DFT results

AgRe$_4$O$_8$F$_{13}$ (C2, monoclinic)
functional: r2SCAN+rVV10
convex hull distance ΔE$_{hull}$: 0.0 meV/atom
E$_{coh}$: 4.77 eV/atom
calculated density: 5.99 g/cm³
ΔE$_f$ with SOC: -2.082 eV/atom

CaMg$_{30}$MnO$_{32}$ (P4/mmm, tetragonal)
functional: r2SCAN+U
convex hull distance ΔE$_{hull}$: 21 meV/atom
calculated density: 3.64 g/cm³